Simulation summary

## TiNiSi (P-62m)
DFT-r2SCAN results
unit cell volume (9 atoms): 116.5 Å³

## orthorhombic Na2CsAs (Pmmn, no. 59)
DFT-HSE06 results
unit cell volume: 272.0 Å³
number of formula units Z: 2

## monoclinic ZnCd2S3 (Cc, no. 9)
DFT-PBEsol results
unit cell volume: 546.5 Å³
number of formula units Z: 4

## orthorhombic SnCrF7 (Cmme, no. 67)
r2SCAN+U+rVV10 results
unit cell volume: 412.6 Å³
number of formula units Z: 4
volume per atom: 11.46 Å³

## MgCd3Hf4Bi4 (Amm2)
DFT-r2SCAN results
unit cell volume: 592.0 Å³
number of formula units Z: 2

## trigonal HgSrAsH (P3m1, no. 156)
MACE-MPA-0+D3(BJ) (machine-learned potential) results
unit cell volume (Z = 1): 83.23 Å³

## rhombohedral HfHgS2 (R3m, no. 160)
r2SCAN+rVV10 results
unit cell volume (hexagonal axes, Z = 3): 296.4 Å³

## tetragonal Ni2PdVGe2 (P4mm, no. 99)
DFT (LDA) results
unit cell volume (Z = 1): 77.14 Å³
volume per atom: 12.86 Å³